{"compound": "LiGaGe", "space_group": "P6_3mc, hexagonal", "method": "PBEsol", "unit cell volume (Z = 2) [Å³]": 101.5}
{"compound": "Pt2Ga2Te5", "space_group": "P3m1, trigonal", "method": "r²SCAN+rVV10", "unit cell volume [Å³]": 1419, "number of atoms in the cell": 54, "volume per atom [Å³]": 26.27}
{"compound": "KYF4", "space_group": "R-3m, rhombohedral", "method": "PET-MAD-S 1.6+D3(BJ) (machine-learned potential)", "unit cell volume (hexagonal axes, Z = 3) [Å³]": 281.9}
{"compound": "Rb2Lu2Ti3O10", "space_group": "Pc, monoclinic", "method": "r²SCAN", "unit cell volume (34 atoms) [Å³]": 446.4}
{"compound": "Ce3Pd4Si4", "space_group": "Immm, orthorhombic", "method": "r²SCAN", "unit cell volume [Å³]": 435.2, "number of atoms in the cell": 22, "volume per atom [Å³]": 19.78}
{"compound": "HfVO4", "space_group": "Pmc2_1, orthorhombic", "method": "PBE", "unit cell volume [Å³]": 216.3, "number of formula units Z": 2}
{"compound": "CaPbZr2O6", "space_group": "Pmm2, orthorhombic", "method": "PBEsol", "unit cell volume (Z = 1) [Å³]": 142.5}
{"compound": "SnSSe", "space_group": "Cm, monoclinic", "method": "PET-OMat-S+D3(BJ) (machine-learned potential)", "unit cell volume (18 atoms) [Å³]": 437.9, "volume per atom [Å³]": 24.33}
{"compound": "NbRu6Al5", "space_group": "Immm", "method": "r²SCAN", "unit cell volume (24 atoms) [Å³]": 328.8}
{"compound": "Zr2ZnN", "space_group": "Cmcm, orthorhombic", "method": "PET-MAD-S 1.6 (machine-learned potential)", "unit cell volume [Å³]": 248.9, "number of formula units Z": 4}
{"compound": "LaMnCoGe", "space_group": "R3m, rhombohedral", "method": "LDA", "unit cell volume (hexagonal axes, 12 atoms) [Å³]": 214.6, "volume per atom [Å³]": 17.88}
{"compound": "Sc2GeTe", "space_group": "R3m, rhombohedral", "method": "SG4", "unit cell volume (hexagonal axes, 12 atoms) [Å³]": 271.9, "volume per atom [Å³]": 22.66}
{"compound": "Mn4NCl5", "space_group": "C2, monoclinic", "method": "r²SCAN+U", "unit cell volume [Å³]": 407.6, "number of atoms in the cell": 20}
{"compound": "ScNi3B2", "space_group": "P6/mmm", "method": "r²SCAN", "unit cell volume (6 atoms) [Å³]": 61.80}
{"compound": "W2N3", "space_group": "P-62m", "method": "r²SCAN", "unit cell volume [Å³]": 110.9, "number of formula units Z": 2}
{"compound": "Ru3Rh", "space_group": "R-3m, rhombohedral", "method": "r²SCAN", "unit cell volume (hexagonal axes, 24 atoms) [Å³]": 325.4, "volume per atom [Å³]": 13.56}